Calculated properties

HSE06 predicts that double perovskite LiSr2ReO6 (I4/m) has a calculated least direct gap of 3.42 eV, a calculated band gap with spin-orbit coupling of 3.38 eV and a density of 6.32 g/cm³. PBEsol gives PtTi (P4/mmm) a density of states within about 0.4 eV of the Fermi level of 0.971 states/eV per atom and an energy relative to the P213 structure of -141.3 meV/atom. PBEsol predicts that Gd3ScO6 (R-3) has a static dielectric constant of 15. r2SCAN gives SiO2(amorphous)/HfO2(largely crystalline) with a layer of 75% Po–25% Ta mixed oxide (remark: a learned potential made the glass) an added thickness of 3.181 Å and an energy per cation from its crystalline oxide of -0.016 eV. r2SCAN predicts that LaHfCu (P4/nmm) has a quadrupole coupling size (Hf) of 1374 MHz, a highest NQR line (Hf) of 294 MHz, a field gradient Vzz (Cu) of -3.12 ×10²¹ V/m², a field gradient's asymmetry (Cu) of 0.00, a quadrupole coupling size (Cu) of 16.6 MHz and a highest NQR line (Cu) of 8.29 MHz. r2SCAN+D4 predicts that the InAlTe3(001) surface (P2_1/c) (11.1 Å slab) has a surface electron affinity of 4.2 eV. PBEsol predicts that gamma-Si3N4 (Fd-3m) has an electron effective mass of 0.38 electron masses. Experiment gives Si3N4 (amorphous) an electron mass of 0.5 m_e (film, approximate value). r2SCAN predicts that YRh6As4 (P-6m2) has a permittivity at 633 nm (ε1) of 11 and a permittivity at 633 nm (ε2) of 22. r2SCAN predicts that La2Ni4In5 (Fmmm) has an electrons per atom (filled shells, In 5s) of 1.1, a band centre from the Fermi level (filled shells, In 5s) of -5.86 eV, an electrons per atom (filled shells, In 5p) of 2.2 and a band centre from the Fermi level (filled shells, In 5p) of -2.88 eV. HSE06 gives Na3GaB4O9 (P2_1/m) a calculated band gap of 6.4 eV. r2SCAN+U gives Ba7BiCu4Ir4O24 (P1) (remark: the magnetic order is undecided) a magnetic moment of 0.0 μB per atom. r2SCAN predicts that a neutral O vacancy in Ba3MgIr2O9 (P63/mmc) (O-rich) has a formation energy of 3.1 eV. HSE06 + SOC predicts that p-type carriers in Ca3BiAs (Pmmn) has a highest power factor over relaxation time (300 K) of 5.4 ×10¹⁰ W/(m K² s), a highest power factor over relaxation time (600 K) of 10 ×10¹⁰ W/(m K² s) and a highest power factor over relaxation time (900 K) of 16 ×10¹⁰ W/(m K² s). r2SCAN+rVV10 gives Sn2TaS2 (P6_3/mmc) an interband ε2 (0.5 eV) of 67, an interband ε2 (0.75 eV) of 35, an interband ε2 (1 eV) of 40, an interband ε2 (1.25 eV) of 30, an interband ε2 (1.5 eV) of 21 and an interband ε2 (2 eV) of 11. optPBE-vdW gives Se2O (C2) (remark: doubtful: it relaxed to a cell whose proportions differ from the given one's by over 8%) a lowest optical phonon at the zone centre (negative if imaginary) of 115.0 cm⁻¹. optB86b-vdW predicts that W4Rh (R-3m) (on the lattice of Nb4Rh) has a density of states within about 0.2 eV of the Fermi level of 1.242 states/eV per atom. r2SCAN gives ZrNbMn (I4mm) a quadrupole coupling size (Nb) of 45.9 MHz, a highest NQR line (Nb) of 7.65 MHz, a field gradient Vzz (Mn) of -0.36 ×10²¹ V/m², a field gradient's asymmetry (Mn) of 0.00, a quadrupole coupling size (Mn) of 2.90 MHz and a highest NQR line (Mn) of 0.870 MHz. r2SCAN+U+rVV10 gives Tl2VI4Cl2 (C2/m) an electron effective mass of 5.80 electron masses. SevenNet-l3i5 (machine-learned potential) gives BaPbCdO2Cl2 (Cm) a volume of 24 Å³ per atom. SevenNet-0 (machine-learned potential) gives a germanium atom occupying a nickel lattice site (Ge_Ni) in L12 MnNi3 (Pm-3m) (1 out of 24) a substitution energy of -0.3 eV. r2SCAN gives Y11Pt4Ga9 (Cmmm) a states at the Fermi level per eV per atom of its element (Y 4d) of 0.61, a states at the Fermi level per eV per atom of its element (Pt 5d) of 0.14, a states at the Fermi level per eV per atom of its element (Ga 4s) of 0.032 and a states at the Fermi level per eV per atom of its element (Ga 4p) of 0.32. r2SCAN predicts that La2MgCu4Ga3 (P-4m2) has a mean Bader basin volume (La) of 22.6 Å³, a mean Bader basin volume (Mg) of 7.1 Å³, a mean Bader basin volume (Cu) of 19.3 Å³ and a mean Bader basin volume (Ga) of 19.7 Å³. r2SCAN gives Y8CuP5S3 (P6_3/mmc) a volume of 21 Å³ per atom. r2SCAN gives Zr4TiAl3 (Pmma) a mean Bader charge (Zr) of 0.63 e, a mean Bader charge (Ti) of 0.40 e and a mean Bader charge (Al) of -0.97 e.